Simulation summary

* MgCd₂ZnSO₃ in Pm, monoclinic, [010] axis strained uniaxially by -0.8%: HSE wavenumber of the lowest-lying optical phonon at the Brillouin zone centre (negative if imaginary) 65.34 cm⁻¹
* V₂TiSiC₄ in P3m1, trigonal, [0001] axis strained uniaxially by +2.25%: GFN1-xTB (tight binding) wavenumber of the lowest-lying optical phonon at the Brillouin zone centre (negative if imaginary) 73.39 cm⁻¹
* Cd₂OTe in P3m1, trigonal, pressure: 1 GPa: HSE wavenumber of the lowest-lying optical phonon at the Brillouin zone centre (negative if imaginary) 28.12 cm⁻¹
* Mn3Co in P63/mmc: SevenNet-0 (machine-learned potential) wavenumber of the lowest-lying optical phonon at the Brillouin zone centre (negative if imaginary) 72.51 cm⁻¹